First-principles data

r2SCAN gives orthorhombic CsPbBr3 (space group Pnma) a theoretical minimum vertical band gap of 3.393 eV.

r2SCAN gives hexagonal Co3Al9Si (space group No. 194) a B_0 of 140 GPa.